When V9Se8 [P1] is calculated with r2SCAN, the volume is 18.9 Å³ per atom. When Cr1 Pd4 W1 [P4/mmm] is calculated with PET-OMat-S (machine-learned potential) (remark: not the ground state), the volume is 14.8 Å³ per atom.